[Boltzmann equation in r2SCAN] MnCN2 (P63/mmc, hexagonal), temperature: 300 (remark: without scattering by spins): mean lattice thermal conductivity in r2SCAN at 300 K = 8.9 W/(m K), lattice thermal conductivity in its worst direction at 300 K by the Boltzmann equation in r2SCAN = 8.43 W/(m K), ratio of the best direction's lattice thermal conductivity to the worst's at 300 K by the Boltzmann equation in r2SCAN = 1.15